[r2SCAN] GeMo2N4 (I-4m2): net magnetic moment = 0.00 μB/formula unit
[r2SCAN] CrLa₂N₃ (Immm, No. 71): net magnetic moment = 0.00 μB/formula unit
[r2SCAN] Mn₃Se₂S₄ (P3m1, No. 156) (remark: the magnetic order is undecided): net magnetic moment = 9.0 μB/formula unit
[rev-vdW-DF2] GeSiTe₃ (P3̄1m, No. 162): net magnetic moment = 0.00 μB/formula unit
[HSE06] Hf2TiO5 (Cmc21) (remark: another spin order may be lower): net magnetic moment = 2.0 μB/formula unit
[rSCAN] Ta₂Mo₂S₅Te₃ (P3m1, No. 156) (remark: doubtful; another spin order may be lower): net magnetic moment = 1.29 μB/formula unit
[PBE] Sc₂FeS₄ (Fd3̄m, No. 227) (remark: other calculations of this phase find no net moment): net magnetic moment = 4.00 μB/formula unit
[r2SCAN] FeMnSiN₃ (P2₁, No. 4): net magnetic moment = 0.00 μB/formula unit
[r2SCAN+U] MnMgLa₂O₆ (R3̄, No. 148): net magnetic moment = 0.00 μB/formula unit
[r2SCAN] BaGe₂ (Cmcm, No. 63): net magnetic moment = 0.00 μB/formula unit
[r2SCAN] Pt₃Cs₂O₈ (C2/m, No. 12): net magnetic moment = 0.00 μB/formula unit
[vdW-DF3-opt2] PbSnTeSe (R3m): net magnetic moment = 0.00 μB/formula unit
[r2SCAN] NbSi (Pnma, No. 62): net magnetic moment = 0.00 μB/formula unit
[PBE] half-Heusler BiPdNd (remark: not the ground state): net magnetic moment = 3.21 μB/formula unit
[HSE06] MoCuO₄ (Cmcm, No. 63) (remark: other calculations of this phase find no net moment): net magnetic moment = 1.00 μB/formula unit
[PBEsol] Pt₁₂Th (I4/mmm, No. 139): net magnetic moment = 0.00 μB/formula unit